formula	symmetry	method	direction-averaged CLTE at 300 K (full QHA with r2SCAN) [×10⁻⁶ K⁻¹]	absolute ratio of negative- to positive-Grüneisen mode contributions to thermal expansion at 300 K, calculated with r²SCAN [%]	ratio of lattice thermal conductivity to coefficient of linear thermal expansion at 300 K (r2SCAN) [MW/m]
MnGeO4	Cmmm	r²SCAN	5.4	0.00	8.54